compound, space group, functional, result, experiment
SiGe(110) (F-43m) on MgGeP2(110) (I-42d), -, r²SCAN+rVV10, work of separation 2.36 J/m²; shortest distance across 2.24 Å, -
silver tantalate (AgTaO3), Pnma, DFT-r2SCAN, energy above hull 0.0 meV/atom; cohesive energy 6.10 eV/atom; density 9.24 g/cm³; formation energy with spin-orbit coupling -2.226 eV/atom, AgTaO3 (perovskite type): density = 9.244 g/cm³ (X-ray cell volume)
Sr3RbBr7, C2/m, DFT-HSE06, computed least direct gap 5.13 eV; computed band gap with spin-orbit coupling 5.08 eV, -
C6H14Cl2N2O2Zn, P-1, DFT-HSE06, computed least direct gap 5.90 eV; computed band gap with spin-orbit coupling 5.85 eV, -